First-principles data

With DFT (PBE), we obtain for Ba3P3O10Cl (space group Pca21) a cell volume of 1178 Å³ and a number of formula units Z of 4.
With PET-MAD-S 1.6 (machine-learned potential), we obtain for rock-salt tantalum(IV) carbide (space group Fm-3m) a cell volume of 88.81 Å³ and a number of formula units Z of 4.
With optB86b-vdW, we obtain for Ir2VNb (space group P4/mmm) a cell volume of 59.25 Å³, a number of formula units Z of 1 and a volume per atom of 14.81 Å³.
With rev-vdW-DF2, we obtain for Rb4Se3S (space group P3m1) a cell volume of 296.5 Å³ and a number of formula units Z of 1.